Calculated properties

## SnGe<sub>2</sub>C (R3m, no. 160)
r²SCAN results
unit cell volume (hexagonal axes): 232.3 Å³
number of atoms in the cell: 12
volume per atom: 19.36 Å³

## ZrPbS<sub>3</sub>Se (Cmc2<sub>1</sub>, no. 36)
PET-OMat-S+D3(BJ) (machine-learned potential) results
unit cell volume (Z = 4): 571.3 Å³
volume per atom: 23.80 Å³

## Mg<sub>2</sub>ZnCdCl<sub>8</sub> (P-1, no. 2)
LDA results
unit-cell volume: 256.0 Å³
number of atoms in the cell: 12

## beta-mercury sulfide
rev-vdW-DF2 results
volume of the conventional unit cell (8 atoms): 211.3 Å³

## IrTeBr (Pnma, no. 62)
optB86b-vdW results
conventional cell volume (Z = 4): 295.4 Å³

## Pt2Te2Se5S3 (P1)
r²SCAN+D3(BJ) results
volume of the conventional unit cell: 284.4 Å³
number of atoms in the cell: 12

## Sc18Sn4N17 (P4/mmm)
r²SCAN+rVV10 results
conventional cell volume: 1024 Å³
number of formula units Z: 2
volume per atom: 13.13 Å³

## Ga<sub>3</sub>AlPBi<sub>3</sub> (Amm2, no. 38)
r²SCAN results
unit cell volume: 463.0 Å³
number of atoms in the cell: 16

## TaVS5 (I4mm)
PET-MAD-S 1.6 (machine-learned potential) results
cell volume: 442.2 Å³
number of atoms in the cell: 14
volume per atom: 31.59 Å³

## CaYAg<sub>2</sub>Ga<sub>4</sub> (Amm2, no. 38)
r²SCAN results
unit-cell volume (Z = 2): 313.3 Å³
volume per atom: 19.58 Å³

## Ca<sub>4</sub>MnO<sub>5</sub> (R-3m, no. 166)
r²SCAN results
cell volume V (hexagonal axes): 786.6 Å³
number of formula units Z: 6

## Cs₂ThF₆ (P-3m1)
r²SCAN results
cell volume V (9 atoms): 193.6 Å³

## ScZn<sub>2</sub>NiB (P4/mmm, no. 123)
SevenNet-0 (machine-learned potential) results
cell volume V: 66.86 Å³
number of formula units Z: 1

## MoW<sub>2</sub>N<sub>6</sub> (C222, no. 21)
r²SCAN results
unit cell volume (18 atoms): 372.1 Å³
volume per atom: 20.67 Å³

## CdIn<sub>2</sub>SiN<sub>4</sub> (I-42m, no. 121)
HSE06 results
volume of the unit cell: 216.7 Å³
number of formula units Z: 2
volume per atom: 13.55 Å³

## triclinic copper tungstate (P-1, no. 2)
HSE06+D3 results
unit cell volume: 130.8 Å³
number of formula units Z: 2
volume per atom: 10.90 Å³

## NiAlAs (F-43m, no. 216)
SCAN results
unit-cell volume: 174.5 Å³
number of atoms in the cell: 12

## Mg<sub>2</sub>Zr<sub>2</sub>Zn (I4/mmm, no. 139)
HSE06 results
unit cell volume: 206.7 Å³
number of atoms in the cell: 10
volume per atom: 20.67 Å³

## Pd<sub>9</sub>CuSn<sub>2</sub> (P4/mmm, no. 123)
r²SCAN results
unit cell volume (Z = 1): 185.8 Å³

## Sr4Ag2Cu2Bi3As (Imm2)
r²SCAN results
unit cell volume (Z = 2): 669.0 Å³

## Nb<sub>2</sub>S (C2/m, no. 12)
r²SCAN results
unit cell volume (Z = 8): 423.8 Å³

## PtPb<sub>2</sub> (Pnnm, no. 58)
r²SCAN results
cell volume (6 atoms): 158.5 Å³

## Li2Cd(CO3)2 (R-3)
r²SCAN+rVV10 results
unit cell volume (hexagonal axes, 33 atoms): 331.7 Å³
volume per atom: 10.05 Å³

## Li5Fe7O12 (C2)
HSE06 results
unit cell volume (48 atoms): 431.5 Å³